Computed values

LDA gives Pb₂HgSTe₂ in Imm2 a unit cell volume of 332.0 Å³, a number of atoms in the cell of 12 and a volume per atom of 27.67 Å³.